Computed values

1. LiAg₄Fe₃F₁₄ in R-3m: r²SCAN magnetisation with spins free to turn 0.00 T, net moment per magnetic atom with spins free to turn 0.00 μB
2. BaFe₆O₁₀ in F23: r²SCAN+U magnetisation with spins free to turn 0.00 T, net moment per magnetic atom with spins free to turn 0.00 μB